{"formula": "P4/nmm ZrS(001) on Fm-3m CdO(100)", "xc": "r2SCAN+rVV10", "remark": "this method failed a lab check: work of separation", "work of separation [J/m²]": 1.91}
{"formula": "PrMg(110) (Pm-3m)/MgAl2Se4(0001) (R-3m) interface", "xc": "r2SCAN+rVV10", "remark": "this method failed a lab check: work of separation", "work of separation [J/m²]": 0.434}
{"formula": "TiO2(112) (I41/amd)/As2Te3(001) (C2/m) interface", "xc": "r2SCAN+rVV10", "work of separation [J/m²]": 0.24, "shortest distance across [Å]": 2.89, "interface dipole [eV]": 0.55}
{"formula": "NiAl(110) coating on baddeleyite-type ZrO2(001)", "xc": "r2SCAN+rVV10", "remark": "this method failed a lab check: a work of adhesion's change between two substrates", "work of separation [J/m²]": 1.26, "work of adhesion (at most twice the metal's surface energy) [J/m²]": 1.26, "contact angle [degrees]": 112}
{"formula": "Pnma PtSi(101) on I-42d AgGaS2(110)", "xc": "r2SCAN+rVV10", "remark": "this method failed a lab check: work of separation", "work of separation [J/m²]": 1.33}
{"formula": "R-3m RbLaO2(10-14) on Fm-3m Li2S(110)", "xc": "r2SCAN+rVV10", "work of separation [J/m²]": 0.67, "shortest distance across [Å]": 1.93, "interface dipole [eV]": -2.39}
{"formula": "CaAg(001) (Cmcm)/AlInN2(100) (Pmc21) [wurtzite (11-20)] interface", "xc": "r2SCAN+rVV10", "remark": "this method failed a lab check: work of separation", "work of separation [J/m²]": 2.31}
{"formula": "Pt(001) coating on BaO-ended BaZrO3(001)", "xc": "r2SCAN+rVV10", "remark": "this method failed a lab check: a work of adhesion's change between two substrates", "work of separation [J/m²]": 1.35, "work of adhesion (at most twice the metal's surface energy) [J/m²]": 1.35, "contact angle [degrees]": 117}